DFT results

formula, symmetry, theory, result
Ba2Li2O6U, R-3m, r2SCAN, O 2p PDOS per atom integrated over occupied states 4.9; centroid of the occupied O 2p PDOS (E_VBM = 0) -1.67 eV
AgBi2Te4, P-3m1, r²SCAN+rVV10, formation energy per atom -0.17 eV/atom
Ga2MnSe3Te, P1, r²SCAN+rVV10 shifted to the HSE06 gap, refractive index at 589 nm in a direction 52° from the a axis 2.88; n(589 nm) at 20° from the b axis 2.90; 589 nm refractive index for polarization 22° off the c-axis 2.94
AgGa2SiSr, Imm2, r2SCAN, interband contribution to ε2 at 0.5 eV 41; interband contribution to ε2 at 0.75 eV 23; interband contribution to ε2 at 1 eV 17; interband contribution to ε2 at 1.25 eV 17; interband contribution to ε2 at 1.5 eV 19; interband contribution to ε2 at 2 eV 18